First-principles data

formula	space group	functional	result
Sc2FeCu	Fm-3m	r²SCAN	volume of the conventional unit cell (16 atoms) 263.0 Å³; volume per atom 16.44 Å³
Sr2CdZnO2Te2	P3m1	r²SCAN	volume of the conventional unit cell 197.6 Å³; number of atoms in the cell 8